DFT results

1. cubic HoTl(110) grown on cubic La2Hf2O7(110): r2SCAN+rVV10 (remark: this method failed a lab check: work of separation) ideal work of separation 1.31 J/m^2
2. tetragonal PdS(101) grown on cubic ZrO2(110): r2SCAN+rVV10 ideal work of separation 1.03 J/m^2, shortest distance across the interface 2.08 Å, interfacial dipole 0.54 eV